Compound  Symmetry  System  Method  Remark  Result
HfNi15Mn16  Fm-3m  -  PBEsol+DMFT  -  max. long-lived d moment (PM state) 3.628 μB; maximum short-time (τ = 0) d-shell moment 3.762 μB
strontium cobaltate (SrCoO3)  R-3m  -  r²SCAN+U  -  magnitude of e²qQ/h at the Co site 172 MHz; position of the highest-frequency peak in the cobalt NQR spectrum 36.9 MHz; Vzz(O) 14.0 ×10²¹ V/m²; ηQ(O) 0.23; magnitude of e²qQ/h at the O site 8.64 MHz; position of the highest-frequency peak in the oxygen NQR spectrum 2.57 MHz
Zn2TaN3  Cmc21  vacant Ta site, in equilibrium with the competing phases the host would decompose into  r²SCAN with HSE06 band edges  further charges may be stable  ΔHf (EF = E_VBM + Eg/2) 5.05 eV
Sr2MgGa2  C2/m  -  DFT (r2SCAN)  -  PDOS(EF) of strontium 4d orbitals per eV per atom of Sr 0.65; PDOS(EF) of gallium 4s orbitals per eV per atom of Ga 0.028; PDOS(EF) of gallium 4p orbitals per eV per atom of Ga 0.99